1. cesium gold thallium antimonide Cs₂Au₃TlSb₂ [P3̄m1, No. 164]: PBEsol total magnetic moment per atom 0.00 μ_B/atom